DFT results

Within r2SCAN+U, rhombohedral iron(III) fluoride is found to have a cell volume (hexagonal axes) of 307.4 Å³ and a number of formula units Z of 6.

Within r²SCAN, KInSbH [R3m, No. 160] is found to have a volume of the unit cell (hexagonal axes) of 351.7 Å³ and a number of atoms in the cell of 12.

La6PtBr10 [P-1, No. 2] was studied in r2SCAN+rVV10, where its unit-cell volume (Z = 1) equals 563.7 Å³ and its volume per atom equals 33.16 Å³.

Within PBEsol, Li4Cd2SnGeS8 [Pm, No. 6] is found to have a unit cell volume of 345.9 Å³ and a number of atoms in the cell of 16.

Within r2SCAN0, BaCa26O27 [Fm-3m] is found to have a unit cell volume (Z = 4) of 3009 Å³.

HfZrSi2 [P4/mmm, No. 123] was studied in PET-OMAD-S (machine-learned potential), where its volume of the unit cell equals 75.06 Å³ and its number of formula units Z equals 1.

Within r²SCAN, PdPtSi [P-62m, No. 189] is found to have a unit cell volume (Z = 3) of 129.7 Å³.

Within r2SCAN+rVV10, KTaWN4 [I-4] is found to have a conventional cell volume (14 atoms) of 282.0 Å³.

NaBiO2 [C2/c] was studied in r2SCANh, where its unit cell volume equals 247.7 Å³ and its number of formula units Z equals 4.

Within BKS (force field), silica [C222_1, No. 20] is found to have a volume of the conventional unit cell of 355.4 Å³, a number of atoms in the cell of 24 and a volume per atom of 14.81 Å³.

VAgIn2P7 [P21/m] was studied in PBE, where its unit cell volume equals 459.1 Å³, its number of formula units Z equals 2 and its volume per atom equals 20.87 Å³.

LaCrAs2 [R-3m, No. 166] was studied in MACE-MPA-0 (machine-learned potential), where its unit cell volume (hexagonal axes, 12 atoms) equals 260.7 Å³ and its volume per atom equals 21.73 Å³.

Within PBEsol, Zr4PdAg [Cmmm, No. 65] is found to have a unit cell volume (Z = 2) of 240.1 Å³.

Mo2GaC [R3m, No. 160] was studied in rev-vdW-DF2, where its unit cell volume (hexagonal axes, Z = 3) equals 157.7 Å³ and its volume per atom equals 13.14 Å³.

Within PBEsol, CaMgCdSb2 [Cm] is found to have a conventional cell volume (Z = 2) of 278.1 Å³.

Within r²SCAN, MgMn4S5 [I4/mmm] is found to have a volume of the conventional unit cell (Z = 2) of 346.6 Å³.

Zr3Fe2H8 [Cmmm, No. 65] was studied in r²SCAN, where its unit cell volume equals 221.0 Å³, its number of formula units Z equals 2 and its volume per atom equals 8.500 Å³.

Within LAK, SrGeSb2O8 [C2/m] is found to have a volume of the unit cell of 348.1 Å³, a number of atoms in the cell of 24 and a volume per atom of 14.51 Å³.

LiInGeTe4 [I-4, No. 82] was studied in r2SCAN+rVV10, where its unit cell volume equals 471.2 Å³, its number of atoms in the cell equals 14 and its volume per atom equals 33.66 Å³.

Within r²SCAN, Cs2Cu2Cl2IBr [Amm2] is found to have a volume of the conventional unit cell of 512.6 Å³, a number of formula units Z of 2 and a volume per atom of 32.04 Å³.

Within CHGNet 0.3.0 (machine-learned potential), rock-salt lanthanum nitride is found to have a volume of the conventional unit cell of 148.6 Å³ and a number of atoms in the cell of 8.

Within CHGNet 0.3.0 (machine-learned potential), full-Heusler FeCo2Si is found to have a unit cell volume of 178.2 Å³, a number of formula units Z of 4 and a volume per atom of 11.13 Å³.

Within r²SCAN, Ba3LaB24 [P4/mmm, No. 123] is found to have a volume of the conventional unit cell of 303.8 Å³, a number of atoms in the cell of 28 and a volume per atom of 10.85 Å³.

Within PBEsol, YScZn2 [Fm-3m, No. 225] is found to have a conventional cell volume of 319.1 Å³ and a number of formula units Z of 4.